{"compound": "MgMo2O5", "space_group": "Cmcm, #63", "method": "harmonic phonons (r²SCAN+U, with PBEsol+U's Born charges)", "vibrational entropy at 298 K by r2SCAN+U [J/(mol K)]": 142.4, "harmonic heat capacity at 298 K by r2SCAN+U [J/(mol K)]": 150.4, "lowest phonon among the waves that double the cell (negative if imaginary) by r2SCAN+U [cm⁻¹]": 55, "ratio of the lowest phonon gap's upper edge to its lower (1 if there is no gap) by r2SCAN+U": 1, "highest phonon at Γ without the LO shift by r2SCAN+U [cm⁻¹]": 750, "most imaginary phonon (negative, or 0 if there is none) by r2SCAN+U [cm⁻¹]": 0}
{"compound": "Li3UF6", "space_group": "C2/m, #12", "method": "harmonic phonons (r²SCAN+U, with PBEsol+U's Born charges)", "vibrational entropy at 298 K by r2SCAN+U [J/(mol K)]": 220, "harmonic heat capacity at 298 K by r2SCAN+U [J/(mol K)]": 208, "lowest phonon among the waves that double the cell (negative if imaginary) by r2SCAN+U [cm⁻¹]": 24, "ratio of the lowest phonon gap's upper edge to its lower (1 if there is no gap) by r2SCAN+U": 1, "highest phonon at Γ without the LO shift by r2SCAN+U [cm⁻¹]": 623, "most imaginary phonon (negative, or 0 if there is none) by r2SCAN+U [cm⁻¹]": 0}
{"compound": "Mg14CdMnO16", "space_group": "P4/mmm, #123", "method": "harmonic phonons (r²SCAN+U, with PBEsol+U's Born charges)", "vibrational entropy at 298 K by r2SCAN+U [J/(mol K)]": 490, "harmonic heat capacity at 298 K by r2SCAN+U [J/(mol K)]": 608, "lowest phonon among the waves that double the cell (negative if imaginary) by r2SCAN+U [cm⁻¹]": 94, "ratio of the lowest phonon gap's upper edge to its lower (1 if there is no gap) by r2SCAN+U": 1.02, "highest phonon at Γ without the LO shift by r2SCAN+U [cm⁻¹]": 641, "most imaginary phonon (negative, or 0 if there is none) by r2SCAN+U [cm⁻¹]": 0}